DFT results

Compound; Space group; Case; Method; Result
monoclinic MgGe2I6; C2/m, monoclinic; -; DFT-LDA; conduction-band effective mass 0.40 mₑ
wurtzite BeS; -; at 300 K; r2SCAN meta-GGA; "lattice thermal conductivity 120 W m-1 K-1; isotopically pure κph 130 W m-1 K-1; lattice thermal conductivity at a crystallite size of 100 nm 47 W m-1 K-1; lattice component of thermal diffusivity 57 mm²/s; heat capacity at constant volume (Cv) 2.08 MJ/(m³ K); specific-heat-weighted anharmonic phonon linewidth in percent of frequency 0.32"
monoclinic Mn2VO5; C2/c, monoclinic; -; HSE06 hybrid DFT; theoretical band gap Eg 1.83 eV
tetragonal CuCdGaS3; P-4, tetragonal; -; r2SCAN+rVV10; bulk modulus B0 79 GPa
rhombohedral VFe4AlSi2; R3m, rhombohedral; -0.8% uniaxial strain along [0001]; r2SCAN meta-GGA; "average DOS within approximately ±0.4 eV of the Fermi level 0.397 states/eV per atom; strain energy 0.850 meV/atom; uniaxial stress σ (positive in tension) -3.168 GPa"
BaSr2In3; P4/mmm; -; r2SCAN meta-GGA; "width of the hyperbolic region 0.00 eV; mean imaginary part of the interband dielectric function from 800 to 2500 nm 20"
Cmc2_1 disilicon dinitride oxide (100) on top of R-3m AgScO2(0001); -; -; r2SCAN+rVV10; shortest distance across the interface 2.11 Å
tetragonal Ca2Pt3Ga4Si; P-4m2, tetragonal; -; r2SCAN meta-GGA; "Si 3p orbital occupancy per atom 2.9; occupied Si 3p band centre relative to EF -3.98 eV"